Formula & Symmetry & Theory & Volume of the conventional unit cell (6 atoms) [Å³] \\
\hline
Co1 S1 Se1 & No. 31 & r²SCAN & 95.28 \\